With DFT (PBEsol), we obtain for Hf substituting for Ta (3-fold site) in Ta3InB2 (P63/mmc) (1 in 18) a N(E) within ~0.4 eV of E_F of 0.295 states/eV per atom. Calculations on a Be_Si center in Ta2Si (ditantalum silicide) (I4/mcm) (doped with 6.25% beryllium) with hybrid DFT (HSE06) yield a N(E) within ~0.4 eV of E_F of 0.415 states/eV per atom.